## SiS2 [I4/mcm, no. 140]
PBEsol results
unit-cell volume: 203.4 Å³
number of atoms in the cell: 12

## Sn3Ir3Ru3In2Mg [Imm2, no. 44]
HSE06 results
volume of the conventional unit cell (24 atoms): 385.2 Å³
volume per atom: 16.05 Å³

## Sc2SeP [P63/mmc]
r2SCAN results
volume of the conventional unit cell (8 atoms): 157.3 Å³

## intermetallic Au6In2Sn [C2/m, no. 12]
WC results
remark: doubtful: it relaxed to a cell whose proportions differ from the given one's by over 8%
cell volume: 348.8 Å³
number of atoms in the cell: 18
volume per atom: 19.38 Å³

## PtLaSbO6 [P312, no. 149]
r2SCAN results
volume of the conventional unit cell: 125.6 Å³
number of formula units Z: 1

## Heusler GaTiNi2 [Fm-3m, no. 225]
vdW-DF3-opt2 results
volume of the unit cell (Z = 4): 200.2 Å³

## Sc4O3S3 [P2/m, no. 10]
r2SCAN results
unit cell volume: 157.4 Å³
number of atoms in the cell: 10

## sodium mercury sulfide Na2HgS2 [I4/mmm, no. 139]
PET-OMAD-S (machine-learned potential) results
unit cell volume (Z = 2): 256.0 Å³
volume per atom: 25.60 Å³

## Ba4AsSe2Br [P2/m, no. 10]
HSE06 results
cell volume (Z = 1): 299.2 Å³

## gallium zirconium nitride Ga2Zr5N3 [R-3m, no. 166]
r2SCAN results
unit-cell volume (hexagonal axes, Z = 3): 458.1 Å³

## Fr6S2IBr [P-6m2, no. 187]
PBEsol results
unit cell volume: 520.8 Å³
number of formula units Z: 1
volume per atom: 52.08 Å³

## ordered Cd0.8Hg0.2S0.8Te0.2 [Imm2, no. 44]
PBEsol results
cell volume: 533.1 Å³
number of atoms in the cell: 20

## scandium silver gallium sulfide ScAg2GaS4 [P1, no. 1]
PBEsol results
conventional cell volume: 529.1 Å³
number of formula units Z: 3

## Cs3(OH)3·2H2O [Amm2, no. 38]
r2SCAN results
unit cell volume: 425.1 Å³
number of atoms in the cell: 30

## scandium niobium oxide Sc2NbO5 [P21/c, no. 14]
r2SCAN results
unit-cell volume (64 atoms): 747.5 Å³
volume per atom: 11.68 Å³

## LuMn2Si2 [I4/mmm]
PBEsol results
unit cell volume: 146.4 Å³
number of atoms in the cell: 10